{"formula": "GaCo₂Nb₂Sb", "sg": "I4̄2d, No. 122", "xc": "r2SCAN", "vibrational entropy (50 K) [J/(mol K)]": 8.4, "vibrational entropy (100 K) [J/(mol K)]": 42.6, "vibrational entropy (200 K) [J/(mol K)]": 114.6, "vibrational entropy (298 K) [J/(mol K)]": 167.4, "vibrational entropy (600 K) [J/(mol K)]": 267.0, "vibrational entropy (1000 K) [J/(mol K)]": 342.6}